Within Stillinger-Weber (force field), ordered Cd0.2Zn0.8S0.6Te0.4 (Imm2) is found to have a lowest zone-centre optic mode frequency (negative when imaginary) of 47.05 cm-1. ordered MoSSe0.5Te0.5 (P3m1) was studied in optB88-vdW, where its lowest zone-centre optic mode frequency (negative when imaginary) equals 26.95 cm-1. CsLiZnSe2 (cesium lithium zinc selenide) (I-4m2) was studied in DFT-PBEsol, where its lowest zone-centre optic mode frequency (negative when imaginary) equals 58.39 cm-1, its ε∞ (isotropic average) equals 5.401, its direction-averaged lattice contribution to the thermal conductivity at 300 K equals 1.921 W/(m·K), its lattice thermal conductivity perpendicular to the c axis at 300 K equals 2.279 W/(m·K), its mean κ_lat of the monoisotopic crystal at T = 300 K equals 1.963 W/(m·K) and its static refractive index n(0) averaged over directions equals 2.324. WZ InP was studied in PET-MAD-S 1.6 (machine-learned potential), where its lowest zone-centre optic mode frequency (negative when imaginary) equals 54.16 cm-1, its direction-averaged lattice contribution to the thermal conductivity at 300 K equals 67.29 W/(m·K), its lattice thermal conductivity perpendicular to the c axis at 300 K equals 67.43 W/(m·K), its phonon thermal conductivity along the c-axis at 300 K equals 67.01 W/(m·K) and its mean κ_lat of the monoisotopic crystal at T = 300 K equals 67.81 W/(m·K). When InP (cubic, F-43m) is measured, the thermal conductivity is 70 W/(m K). When InP (phase not stated) is measured, the thermal conductivity is 0.68 W/(cm K) (polycrystal, 298 K, n-type, n = 6.3e16 cm-3 at 77 K). When InP (zincblende, F-43m) is measured, the thermal conductivity is 68 W/(m K) (298 K). B2 NiMn (Pm-3m) (+4.5% uniaxial deformation along [001]) was studied in BLYP, where its lowest zone-centre optic mode frequency (negative when imaginary) equals 202.6 cm-1. Within DFT-HSE06, MoP2 (C2/m) (at 9 GPa) is found to have a lowest zone-centre optic mode frequency (negative when imaginary) of 198.8 cm-1. Within DFT-r2SCAN, HgMg5S3Se3 (P3m1) is found to have a lowest zone-centre optic mode frequency (negative when imaginary) of 23.16 cm-1. InSe (indium selenide) (C2/m) (+0.75% biaxial strain parallel to (100)) was studied in HSE06+D3, where its lowest zone-centre optic mode frequency (negative when imaginary) equals 67.26 cm-1.